r²SCAN+U gives V2ZrO6 (space group #8) an electron mass (at 8° from c) of 2.8 m_e, an electron mass (along b) of 4.7 m_e and an electron mass (at 8° from the normal to the bc plane) of 6.1 m_e.
r²SCAN+rVV10 predicts that C13H9Cl2N5OS2 (space group #2) has an electron mass (at 7° from the normal to the bc plane) of 10 m_e and an electron mass (at 5° from [011]) of 17 m_e.
r²SCAN+rVV10 predicts that Na2(NH3)3BC3N3 (space group #36) has an electron mass (along a) of 1.3 m_e, an electron mass (along c) of 4.6 m_e and an electron mass (along b) of 4.8 m_e.
r2SCAN meta-GGA gives Zn4MnSe4S (space group Imm2) an electron mass (along a) of 0.18 m_e, an electron mass (along b) of 0.21 m_e and an electron mass (along c) of 0.21 m_e.
r2SCAN meta-GGA predicts that yttrium carbodiimide (Y2(CN2)3) (space group #12) has an electron mass (at 3° from c) of 0.32 m_e, an electron mass (along b) of 2.4 m_e and an electron mass (at 3° from the normal to the bc plane) of 9.5 m_e.
r2SCAN meta-GGA predicts that GaInTeO6 (space group #163) has an electron mass (in the ab plane) of 0.25 m_e and an electron mass (along c) of 0.27 m_e.
r²SCAN+rVV10 gives Cs2LiInBr6 (space group R-3m) an electron mass (in the ab plane) of 0.47 m_e and an electron mass (along c) of 6.8 m_e.
r²SCAN+rVV10 predicts that RbInTe2 (space group I4/mcm) has an electron mass (in the ab plane) of 0.35 m_e and an electron mass (along c) of 0.28 m_e.
r2SCAN meta-GGA predicts that Na2Sm2Ti3O10 (space group I4/mmm) has an electron mass (in the ab plane) of 0.42 m_e.
r2SCAN meta-GGA gives potassium dihydrogen phosphate (KH2PO4) (space group #9) an electron mass (along b) of 0.52 m_e, an electron mass (at 2° from [10−1]) of 0.54 m_e and an electron mass (at 9° from [101]) of 0.55 m_e.
r2SCAN meta-GGA predicts that In2Ag2GeS6 (space group #9) has an electron mass (at 2° from [10−1]) of 0.24 m_e, an electron mass (at 2° from [101]) of 0.26 m_e and an electron mass (along b) of 0.28 m_e.
r²SCAN+rVV10 gives C12H32CuLi2O18 (space group #1) an electron mass (at 4° from [1−10]) of 5.5 m_e and an electron mass (at 13° from [110]) of 50 m_e.
r2SCAN meta-GGA gives neodymium oxybromide (NdOBr) (space group #129) an electron mass (in the ab plane) of 0.96 m_e and an electron mass (along c) of 0.96 m_e.
r²SCAN+rVV10 predicts that NpTlH2Cl8 (space group #2) has an electron mass (along c) of 3.0 m_e.
r2SCAN meta-GGA predicts that CsC2N7O6 (space group P-1) has an electron mass (at 9° from a) of 11 m_e and an electron mass (at 7° from b) of 17 m_e.
r²SCAN+U gives Ni2O3H3Cl (space group #166) an electron mass (in the ab plane) of 4.6 m_e and an electron mass (along c) of 5.2 m_e.
r2SCAN meta-GGA predicts that TiPaAlO6 (space group #163) has an electron mass (in the ab plane) of 7.7 m_e and an electron mass (along c) of 6.5 m_e.
r²SCAN+rVV10 gives C4H2O4Pb (space group #14) an electron mass (along b) of 2.1 m_e, an electron mass (along c) of 2.1 m_e and an electron mass (normal to the bc plane) of 18 m_e.
r²SCAN+rVV10 predicts that AlCsP2Se4S3 (space group #5) has an electron mass (at 3° from a) of 0.89 m_e, an electron mass (along b) of 2.5 m_e and an electron mass (at 3° from the normal to the ab plane) of 2.7 m_e.
r²SCAN+rVV10 gives ordered Cs0.5Rb0.5SbSe2 (space group #5) an electron mass (at 2° from the normal to the ab plane) of 2.9 m_e and an electron mass (across that direction) of 0.47 m_e.
r²SCAN+rVV10 gives USnSe3 (space group P21/m) an electron mass (at 6° from [101]) of 2.8 m_e, an electron mass (along b) of 3.8 m_e and an electron mass (at 10° from [10−1]) of 4.2 m_e.
r²SCAN+U predicts that CrP2O7 (space group #14) has an electron mass (at 15° from [101]) of 3.2 m_e, an electron mass (along b) of 11 m_e and an electron mass (along [10−1]) of 29 m_e.
r²SCAN+rVV10 predicts that CsKEu2Sb2 (space group P4mm) has an electron mass (in the ab plane) of 0.78 m_e and an electron mass (along c) of 0.71 m_e.
r²SCAN+rVV10 gives USr2RbS5 (space group #71) an electron mass (along a) of 2.8 m_e, an electron mass (along c) of 5.5 m_e and an electron mass (along b) of 8.6 m_e.